Computed values

With DFT-r2SCAN, we obtain for La2Pd4AgAs3 [P-4m2] an ε2^inter(3 eV) of 12 and an ε2^inter(5 eV) of 7.8.
With DFT-r2SCAN, we obtain for B11 ZrAg [P4/nmm] an ε2^inter(0.5 eV) of 5.5, an ε2^inter(0.75 eV) of 8.6, an ε2^inter(1 eV) of 21, an ε2^inter(1.25 eV) of 25, an ε2^inter(1.5 eV) of 28 and an ε2^inter(2 eV) of 26.
With DFT-r2SCAN, we obtain for Zr2Au3Al [Fmmm] an ε2^inter(0.5 eV) of 53, an ε2^inter(0.75 eV) of 32, an ε2^inter(1 eV) of 32, an ε2^inter(1.25 eV) of 30, an ε2^inter(1.5 eV) of 28 and an ε2^inter(2 eV) of 23.
Calculations on Ca2MgRh4Ga3 [P-4m2] with DFT-r2SCAN yield an ε2^inter(3 eV) of 10 and an ε2^inter(5 eV) of 3.7.
With DFT-r2SCAN, we obtain for CaAgZn3 [I4mm] an ε2^inter(3 eV) of 2.9 and an ε2^inter(5 eV) of 4.1.
Calculations on Sc6GeSb2Se3 [C2/m] with DFT-r2SCAN yield an ε2^inter(3 eV) of 10 and an ε2^inter(5 eV) of 7.9.
Calculations on NiAuZn [Cm] with DFT-r2SCAN yield an ε2^inter(3 eV) of 15 and an ε2^inter(5 eV) of 6.5.
With DFT-r2SCAN, we obtain for hexagonal Sc3In [P6_3/mmc] an ε2^inter(3 eV) of 11 and an ε2^inter(5 eV) of 8.6.
Calculations on LiRh2Be2 [P4/mbm] with DFT-r2SCAN yield an ε2^inter(0.5 eV) of 43, an ε2^inter(0.75 eV) of 23, an ε2^inter(1 eV) of 18, an ε2^inter(1.25 eV) of 27, an ε2^inter(1.5 eV) of 19 and an ε2^inter(2 eV) of 14.
With DFT-r2SCAN, we obtain for Y3Ag2Ga3 [Cmcm] an ε2^inter(3 eV) of 9.5 and an ε2^inter(5 eV) of 8.4.
With DFT-r2SCAN, we obtain for Sc6SnSe5 [C2/m] an ε2^inter(0.5 eV) of 20, an ε2^inter(0.75 eV) of 6.1, an ε2^inter(1 eV) of 3.6, an ε2^inter(1.25 eV) of 3.3, an ε2^inter(1.5 eV) of 4.7 and an ε2^inter(2 eV) of 9.6.
Calculations on Y3ScPd4 [Pmmm] with DFT-r2SCAN yield an ε2^inter(0.5 eV) of 27, an ε2^inter(0.75 eV) of 8.4, an ε2^inter(1 eV) of 7.1, an ε2^inter(1.25 eV) of 14, an ε2^inter(1.5 eV) of 14 and an ε2^inter(2 eV) of 7.1.
With DFT-r2SCAN, we obtain for Y2Ni2Sn [P4/mbm] an ε2^inter(0.5 eV) of 59, an ε2^inter(0.75 eV) of 54, an ε2^inter(1 eV) of 26, an ε2^inter(1.25 eV) of 27, an ε2^inter(1.5 eV) of 28 and an ε2^inter(2 eV) of 18.
Calculations on Pt8Cu2Sb [C2/m] with DFT-r2SCAN yield an ε2^inter(3 eV) of 13 and an ε2^inter(5 eV) of 6.2.
With DFT-r2SCAN, we obtain for HfZrGe [I4/mmm] an ε2^inter(3 eV) of 13 and an ε2^inter(5 eV) of 9.4.
Calculations on PtCu4Au4 [I4/mmm] with DFT-r2SCAN yield an ε2^inter(3 eV) of 8.4 and an ε2^inter(5 eV) of 5.0.
Calculations on La4RhAu3 [Pmm2] with DFT-r2SCAN yield an ε2^inter(3 eV) of 10 and an ε2^inter(5 eV) of 6.2.
With DFT-r2SCAN, we obtain for Ni4ZnGa3 [P4/mmm] an ε2^inter(3 eV) of 6.5 and an ε2^inter(5 eV) of 7.4.
Calculations on AuSbSe [Cm] with r²SCAN+rVV10 yield an ε2^inter(0.5 eV) of 9.5, an ε2^inter(0.75 eV) of 15, an ε2^inter(1 eV) of 22, an ε2^inter(1.25 eV) of 28, an ε2^inter(1.5 eV) of 29 and an ε2^inter(2 eV) of 23.
With r²SCAN+rVV10, we obtain for Pu3Sb [Pm-3m] an ε2^inter(3 eV) of 13 and an ε2^inter(5 eV) of 8.4.
Calculations on Mo2Al13 [P-1] with DFT-r2SCAN yield an ε2^inter(0.5 eV) of 43, an ε2^inter(0.75 eV) of 38, an ε2^inter(1 eV) of 32, an ε2^inter(1.25 eV) of 34, an ε2^inter(1.5 eV) of 35 and an ε2^inter(2 eV) of 35.
With r²SCAN+rVV10, we obtain for La3Pd2Sb4 [C2/m] an ε2^inter(0.5 eV) of 35, an ε2^inter(0.75 eV) of 34, an ε2^inter(1 eV) of 28, an ε2^inter(1.25 eV) of 20, an ε2^inter(1.5 eV) of 18 and an ε2^inter(2 eV) of 17.
With DFT-r2SCAN, we obtain for CaRh4Si2 [P4_2/mnm] an ε2^inter(0.5 eV) of 63, an ε2^inter(0.75 eV) of 41, an ε2^inter(1 eV) of 39, an ε2^inter(1.25 eV) of 28, an ε2^inter(1.5 eV) of 26 and an ε2^inter(2 eV) of 24.
Calculations on Y4ZrAs5 [I4/m] with DFT-r2SCAN yield an ε2^inter(3 eV) of 11 and an ε2^inter(5 eV) of 8.8.